First-principles data

Tm<sub>2</sub>O<sub>2</sub>S in P-3m1, trigonal by the study of doping limits (r2SCAN, against HSE06's band edges) → n-type doping limit below the conduction-band bottom -0.50 eV, p-type doping limit above the valence-band top -0.01 eV
pyrochlore Tb<sub>2</sub>Zr<sub>2</sub>O<sub>7</sub> by the study of doping limits (r2SCAN, against HSE06's band edges) → n-type doping limit below the conduction-band bottom 0.71 eV
ordered Mg<sub>0.25</sub>Cd<sub>0.75</sub>S in P-43m, cubic by the study of doping limits (r2SCAN+rVV10, against HSE06's band edges) → n-type doping limit below the conduction-band bottom -0.56 eV, p-type doping limit above the valence-band top 0.20 eV, lower doping limit -0.56 eV
InAsTe3 in P21/m by the study of doping limits (r2SCAN+rVV10, against HSE06's band edges) → n-type doping limit below the conduction-band bottom -0.572 eV, p-type doping limit above the valence-band top 0.21 eV
ordered MoTe<sub>1.5</sub>S<sub>0.5</sub> in P6<sub>3</sub>/mmc, hexagonal by the study of doping limits (r2SCAN+rVV10, against HSE06's band edges) → n-type doping limit below the conduction-band bottom -1.14 eV
Al<sub>4</sub>C<sub>2</sub>SeS in I-4, tetragonal by the study of doping limits (r2SCAN, against HSE06's band edges) → n-type doping limit below the conduction-band bottom -0.89 eV, p-type doping limit above the valence-band top 1.12 eV, lower doping limit -0.89 eV
Ca<sub>5</sub>Sn<sub>2</sub>As<sub>6</sub> in Pbam, orthorhombic by the study of doping limits (r2SCAN, against HSE06's band edges) → n-type doping limit below the conduction-band bottom -0.33 eV, p-type doping limit above the valence-band top -0.31 eV
Ca<sub>2</sub>Ti<sub>3</sub>O<sub>8</sub> in C2/m, monoclinic by the study of doping limits (r2SCAN, against HSE06's band edges) → n-type doping limit below the conduction-band bottom -0.33 eV, p-type doping limit above the valence-band top 1.75 eV
SrBe<sub>2</sub>N<sub>2</sub> in I4/mcm, tetragonal by the study of doping limits (r2SCAN, against HSE06's band edges) → n-type doping limit below the conduction-band bottom -0.93 eV, p-type doping limit above the valence-band top 0.41 eV, lower doping limit -0.93 eV
Cs2O2 in Immm by the study of doping limits (r2SCAN+rVV10, against HSE06's band edges) → n-type doping limit below the conduction-band bottom 1.06 eV, p-type doping limit above the valence-band top -0.31 eV